Computed values

triclinic WVMg2O6 in P1 was studied in r²SCAN+U+rVV10, where its unit cell volume equals 104.3 Å³ and its number of atoms in the cell equals 10.

rock-salt vanadium mononitride in Fm-3m was studied in LAK, where its volume of the conventional unit cell equals 71.01 Å³, its number of formula units Z equals 4 and its volume per atom equals 8.876 Å³.

Within LDA, cubic Ga2PAs in F-43m is found to have a conventional cell volume of 1354 Å³ and a number of formula units Z of 16.

Within LDA, Pt3PdGeSi3 in Pm is found to have a volume of the conventional unit cell of 118.9 Å³ and a number of atoms in the cell of 8.